DFT results

Compound; Space group; Functional; Result
monoclinic HfO2; P21/c; PBEsol; conventional cell volume (12 atoms) 136.1 Å³
Ag1 Ba1 I4 Tl1; P2_1/m; r²SCAN+rVV10; conventional cell volume (Z = 2) 556.8 Å³
Al1 Rh1 Sr1; Pnma; r²SCAN; "conventional cell volume 266.5 Å³; number of atoms in the cell 12"
P1 Se2 Y3; P-3m1; PET-OMat-S (machine-learned potential); "conventional cell volume 141.7 Å³; number of atoms in the cell 6; volume per atom 23.62 Å³"